We ran r²SCAN+rVV10 on tetragonal AgBi2O2Br3 [I4/mmm, no. 139] and found that its net magnetic moment is 0.00 μB/formula unit.
We ran r2SCAN meta-GGA on orthorhombic LuNiGa2 [Cmcm, no. 63] and found that its total spin moment per formula unit is 0.00 μB.
We ran vdW-DF-C09 on rocksalt manganese monoxide [Fm-3m, no. 225] (remark: not the ground state) and found that its total magnetic moment per formula unit is 4.50 μB.
We ran r²SCAN+U on orthorhombic FeSn2SbO8 [Cmmm, no. 65] and found that its magnetic moment is 0.00 μB/formula unit.
When tetragonal Sc3Ge [I-4, no. 82] is calculated with r2SCAN meta-GGA, the total magnetic moment is 2.6 μB/formula unit.
When orthorhombic RbGdHgS3 [Cmcm, no. 63] is calculated with r²SCAN+rVV10, the total spin moment is 0.00 μB per formula unit.
We ran r²SCAN+U on monoclinic Ca2NiTeO6 [P2_1/c, no. 14] and found that its magnetic moment per formula unit is 0.00 μB.
We ran r2SCAN meta-GGA on trigonal Pb2NiF6 [P-3m1, no. 164] (remark: other calculations of this phase find no net moment) and found that its magnetic moment is 2.00 μB/formula unit.
We ran r2SCAN meta-GGA on IrCuSi2 [C2/m] and found that its total magnetic moment is 0.00 μB/formula unit.
We ran r2SCAN meta-GGA on monoclinic Hf3O4 [P2/m, no. 10] (remark: the magnetic order is undecided) and found that its magnetic moment is 0.22 μB/formula unit.
We ran r²SCAN+U on tetragonal Bi2NiCoO6 [I4mm, no. 107] and found that its magnetic moment per formula unit is 0.00 μB.
We ran r²SCAN+rVV10 on monoclinic Ag3RuBr6Cl2 [C2/m, no. 12] and found that its magnetic moment is 0.00 μB/formula unit.
When Cu2O3 [R-3c] is calculated with r²SCAN+U, the total magnetic moment is 0.00 μB per formula unit.
When orthorhombic Ti4Fe2Ir4Pd2ZnGa3 [Fmm2, no. 42] is calculated with BLYP (remark: another spin order may be lower), the total spin moment per formula unit is 0.99 μB.
When orthorhombic Pt5Ni7 [C222, no. 21] is calculated with EV93, the magnetic moment is 6.35 μB per formula unit.
We ran r2SCAN meta-GGA on cubic BaSrMgTeO6 [F-43m, no. 216] and found that its net magnetic moment is 0.00 μB per formula unit.
When tetragonal Sc2Ni6B [P4/mmm, no. 123] is calculated with r2SCAN meta-GGA, the net moment is 0.35 μB/formula unit.
When monoclinic ScMoO2 [C2/c, no. 15] is calculated with r²SCAN+U, the total magnetic moment is 0.00 μB/formula unit.
We ran rVV10 on triclinic NiTa2Cl12 [P-1, no. 2] (remark: another spin order may be lower) and found that its net magnetic moment is 2.00 μB/formula unit.
When hexagonal TiMnGa [P6_3/mmc, no. 194] is calculated with r2SCAN meta-GGA, the net magnetic moment is 2.09 μB per formula unit.
We ran r2SCAN meta-GGA on Ti11Au4Zn9 [Cmmm] and found that its magnetic moment per formula unit is 1.75 μB.
When tetragonal Y2W2O7 [I4_1/a, no. 88] is calculated with r²SCAN+U, the net moment is 4.00 μB/formula unit.
When tetragonal Li5Au5Zn6In4 [I-4, no. 82] is calculated with r2SCAN meta-GGA, the total spin moment is 0.00 μB/formula unit.
When PbWO3 [P1] is calculated with r²SCAN+U, the magnetic moment is 1.44 μB/formula unit.